DFT results

Zr3InC(011) slab in Cmcm, Zr-terminated, with Zr and Zr beneath
functional: DFT-r2SCAN
tensile surface stress τ averaged over in-plane directions: 1.3 N/m

Ba2PdSe in Cmcm
functional: DFT-HSE06
calculated bandgap energy: 0.00 eV

IrTe2S6 in C2/m
functional: r2SCAN+rVV10
11 component of the elastic stiffness tensor in Voigt notation: 31.4 GPa
12 component of the elastic stiffness tensor in Voigt notation: 12.5 GPa
13 component of the elastic stiffness tensor in Voigt notation: 18.6 GPa
22 component of the elastic stiffness tensor in Voigt notation: 146 GPa
23 component of the elastic stiffness tensor in Voigt notation: 30.3 GPa
33 component of the elastic stiffness tensor in Voigt notation: 65.4 GPa

HfMoFe4 in F-43m
functional: DFT-r2SCAN
main component V_zz of the EFG tensor at Hf: 0.00 ×10²¹ V/m²
main component V_zz of the EFG tensor at Mo: 0.00 ×10²¹ V/m²
main component V_zz of the EFG tensor at Fe: -4.57 ×10²¹ V/m²
(V_xx − V_yy)/V_zz at the Fe site: 0.00